Computed values

ScSnTe (P4/nmm)
functional: r2SCAN+rVV10
scandium electric field gradient (Vzz): -0.51 ×10²¹ V/m²
scandium electric field gradient (EFG) asymmetry parameter: 0.00
Sc quadrupolar coupling magnitude: 2.73 MHz
max. NQR freq. (Sc): 0.584 MHz
tin electric field gradient (Vzz): -16.0 ×10²¹ V/m²
tin electric field gradient (EFG) asymmetry parameter: 0.00

PaOS (P4/nmm)
functional: r2SCAN
oxygen electric field gradient (Vzz): 1.04 ×10²¹ V/m²
oxygen electric field gradient (EFG) asymmetry parameter: 0.42
O quadrupolar coupling magnitude: 0.643 MHz
max. NQR freq. (O): 0.187 MHz
sulfur electric field gradient (Vzz): -2.25 ×10²¹ V/m²
sulfur electric field gradient (EFG) asymmetry parameter: 0.12

Ca3Zn4Sn2 (C2/m)
functional: r2SCAN
tin electric field gradient (Vzz): 4.04 ×10²¹ V/m²
tin electric field gradient (EFG) asymmetry parameter: 0.25

BaMg4Sn8 (I4/mmm)
functional: r2SCAN
barium electric field gradient (Vzz): 0.50 ×10²¹ V/m²
barium electric field gradient (EFG) asymmetry parameter: 0.00
Ba quadrupolar coupling magnitude: 2.84 MHz
max. NQR freq. (Ba): 1.42 MHz
magnesium electric field gradient (Vzz): -0.27 ×10²¹ V/m²
magnesium electric field gradient (EFG) asymmetry parameter: 0.77

FrTiPo2 (C2/c)
functional: r2SCAN+rVV10
francium electric field gradient (Vzz): 4.38 ×10²¹ V/m²
francium electric field gradient (EFG) asymmetry parameter: 0.77
titanium electric field gradient (Vzz): -2.94 ×10²¹ V/m²
titanium electric field gradient (EFG) asymmetry parameter: 0.02
Ti quadrupolar coupling magnitude: 17.5 MHz
max. NQR freq. (Ti): 3.76 MHz

HfV4B2 (Cmmm)
functional: r2SCAN
hafnium electric field gradient (Vzz): -9.33 ×10²¹ V/m²
hafnium electric field gradient (EFG) asymmetry parameter: 0.04
Hf quadrupolar coupling magnitude: 760 MHz
max. NQR freq. (Hf): 163 MHz
boron electric field gradient (Vzz): -0.54 ×10²¹ V/m²
boron electric field gradient (EFG) asymmetry parameter: 0.04

Sc2Cr4Zn3C3 (C2/c)
functional: r2SCAN
scandium electric field gradient (Vzz): 2.11 ×10²¹ V/m²
scandium electric field gradient (EFG) asymmetry parameter: 0.60
Sc quadrupolar coupling magnitude: 11.2 MHz
max. NQR freq. (Sc): 2.31 MHz

Pd5SnTe (P4/mmm)
functional: r2SCAN
tin electric field gradient (Vzz): -3.20 ×10²¹ V/m²
tin electric field gradient (EFG) asymmetry parameter: 0.00
tellurium electric field gradient (Vzz): 10.1 ×10²¹ V/m²
tellurium electric field gradient (EFG) asymmetry parameter: 0.00

Rb3TbSc2Se6 (C2/m)
functional: r2SCAN+rVV10
scandium electric field gradient (Vzz): 0.24 ×10²¹ V/m²
scandium electric field gradient (EFG) asymmetry parameter: 0.26
Sc quadrupolar coupling magnitude: 1.28 MHz
max. NQR freq. (Sc): 0.273 MHz

SrSnBi2 (P4/mmm)
functional: r2SCAN+rVV10
strontium electric field gradient (Vzz): -1.35 ×10²¹ V/m²
strontium electric field gradient (EFG) asymmetry parameter: 0.00
Sr quadrupolar coupling magnitude: 9.92 MHz
max. NQR freq. (Sr): 1.65 MHz
tin electric field gradient (Vzz): 11.1 ×10²¹ V/m²
tin electric field gradient (EFG) asymmetry parameter: 0.00

Fr2LiRh3F12 (R-3m)
functional: r2SCAN
rhodium electric field gradient (Vzz): -11.3 ×10²¹ V/m²
rhodium electric field gradient (EFG) asymmetry parameter: 0.01

K2PbHgI4 (C2/m)
functional: r2SCAN+rVV10
potassium electric field gradient (Vzz): 0.50 ×10²¹ V/m²
potassium electric field gradient (EFG) asymmetry parameter: 1
K quadrupolar coupling magnitude: 0.724 MHz
max. NQR freq. (K): 0.417 MHz
lead electric field gradient (Vzz): -13.6 ×10²¹ V/m²
lead electric field gradient (EFG) asymmetry parameter: 0.29